orthorhombic LiAgHgI4 (space group P222) by DFT-r2SCAN → ΔE vs. competing phases 6 meV atom⁻¹
Y3ZrRh4 (space group P4/mmm) by DFT-r2SCAN → formation energy per atom -0.86 eV per atom
Hf2VN3 (space group P-3m1) by DFT-PBEsol (remark: doubtful) → lowest zone-center optical phonon frequency (negative if imaginary) 110.5 1/cm
cubic Ba2AlSbO6 (space group Fm-3m) by DFT-r2SCAN → volumetric mass density 6.81 g/cm3, ΔE vs. competing phases 14 meV atom⁻¹, cohesive energy 5.43 eV per atom
AcRh (space group Cmcm), (010) surface by DFT-PBE → E_vac − EF 2.58 eV
monoclinic ordered SnS1.25Se0.75 (space group Pm), two-dimensional (2D) nanosheet, 2 layers thick by PBE+D3(BJ) → cleavage energy Ecl 0.34 J m-2
orthorhombic CsK2Cu2Cl7 (space group Ccce), double counting: following, kelvin: 600 by PBEsol+DMFT at 600 K, paramagnetic → Eg (DMFT, paramagnetic) 0.0 eV, DMFT mass renormalization 1.1, DMFT-calculated electronic heat capacity coefficient per f.u. 6.4 mJ/(mol K²), max. long-lived local moment mz (DMFT, PM phase) 0.1 μ_B, max. local √⟨m_z²⟩ (DMFT) 0.53 μ_B
cubic Li3Sb (space group Fm-3m), uniaxial strain ε = +1.6% along [110] by DFT-PBEsol → direction-averaged hole mass mh (harmonic mean) 0.272 m_e, G_VRH 27.00 GPa, E_Hill 63.52 GPa, strain-induced change in total energy 0.802 meV atom⁻¹, σ_uniaxial (tensile > 0) 0.975 GPa
trigonal Li3YSb2 (space group P-3m1), element: Sb by PBEsol, harmonic → Sb RMS thermal displacement per Cartesian direction at 298 K from PBEsol 0.092 Å
orthorhombic Tl2Co3S4 (space group Ibam) by r²SCAN+rVV10 → volumetric mass density 6.29 g/cm3, ΔE vs. competing phases 39 meV atom⁻¹, cohesive energy 3.98 eV per atom
triclinic TlMnO2 (space group P-1) by DFT-PBEsol → volumetric mass density 7.45 g/cm3
CrWO3 (space group R-3) by r²SCAN+U → largest atom-resolved magnetic moment 2.41 μ_B, saturation magnetization 0.00 T, energy advantage of parallel spin alignment over the best alternative arrangement -264 meV per magnetic atom